First-principles data

At the DFT-r2SCAN level, As1 Ge2 Li1 O6 (C2/c) shows an effective mass of electrons of 1.10 m0.
At the DFT-r2SCAN level, O4 P1 Sn1 (C2/m) shows an effective mass of electrons of 0.52 m0.